Calculated properties

Within LDA, MgCd₄Te₅ (I4̄m2) is found to have a unit cell volume of 669.4 Å³, a number of formula units Z of 2 and a volume per atom of 33.47 Å³. TiO₂ (titanium dioxide) (P6₂22) was studied in optB88-vdW, where its unit cell volume (Z = 3) equals 179.5 Å³. Ba4PBiO (I4mm) was studied in HSE06, where its unit cell volume equals 489.7 Å³ and its number of atoms in the cell equals 14. Ba3SnO4 (I4/mmm) was studied in PBEsol, where its unit cell volume (16 atoms) equals 308.2 Å³. AgMg₃Sc₂ (Pmm2) was studied in r2SCAN, where its unit cell volume equals 131.9 Å³, its number of formula units Z equals 1 and its volume per atom equals 21.99 Å³. ZnNb₁₂Sb₃ (Fm3̄) was studied in revTPSS, where its unit cell volume (64 atoms) equals 1144 Å³. Within PBEsol, NbTi₂HfN₄ (P4mm) is found to have a unit cell volume of 81.57 Å³ and a number of formula units Z of 1. Within vdW-DF-cx, PbPd₂Y₂ (P4/mbm) is found to have a unit cell volume of 219.7 Å³, a number of atoms in the cell of 10 and a volume per atom of 21.97 Å³. Within r2SCAN, TiNbGe2Si2 (F222) is found to have a unit cell volume (24 atoms) of 363.2 Å³. Pd₁₂Fe₃Mg (P4/mmm) was studied in r2SCAN, where its unit cell volume (16 atoms) equals 233.1 Å³ and its volume per atom equals 14.57 Å³. Within PBEsol, Nb₂W₃Ta₂ (R3̄m) is found to have a unit cell volume (hexagonal axes) of 348.5 Å³ and a number of atoms in the cell of 21. Within PBEsol, Sn₂FeNaO₆ (C2/c) (remark: not the ground state) is found to have a unit cell volume (Z = 4) of 556.2 Å³.